First-principles data

We ran DFT (PBEsol) on tetragonal Nb2O5 (niobium pentoxide) (I4/mmm, No. 139) (remark: doubtful) and found that its cell volume V is 262.3 Å³ and its number of formula units Z is 2.